Calculated properties

Calculations on TlHoSiS₄ (P2₁/m, monoclinic) with r²SCAN+rVV10 yield an occupied S 3p band center relative to the valence band maximum of -2.12 eV.
Calculations on cobalt thiogallate (I-42m, tetragonal) with r²SCAN yield an occupied S 3p band center relative to the valence band maximum of -2.93 eV.
With r²SCAN, we obtain for InCr₅Se₈ (Cm, monoclinic) an occupied Se 4p band center relative to the valence band maximum of -3.06 eV.